Simulation summary

orthorhombic C7F9N (Fdd2, no. 43) / r2SCAN+D3(BJ) / volume of the conventional unit cell 1690 Å³ / number of atoms in the cell 136
tetragonal titanium nickelide (TiNi) (P4/nmm, no. 129) / r2SCAN / volume of the conventional unit cell (4 atoms) 53.81 Å³ / volume per atom 13.45 Å³